Simulation summary

At the BEEF-vdW level, the Au2BiMg(110) surface [P4/mmm, no. 123] (7.3 Å thick) shows a density of states N(E) averaged over approximately EF ± 0.2 eV of 0.385 states/eV per atom. At the r²SCAN level, Sn2Ta [P6222, no. 180] shows a density of states N(E) averaged over approximately EF ± 0.2 eV of 0.478 states/eV per atom. At the LDA (VWN) level, Au2CdZn [P4/mmm, no. 123] (initial space group P4/mmm) shows a density of states N(E) averaged over approximately EF ± 0.2 eV of 0.240 states/eV per atom and a Fermi velocity averaged over the Fermi surface of 12.81 10⁵ m/s. According to HSE03+SOC, In3Te [R-3m, no. 166] has a density of states N(E) averaged over approximately EF ± 0.2 eV of 0.368 states/eV per atom and a Fermi velocity averaged over the Fermi surface of 10.02 10⁵ m/s.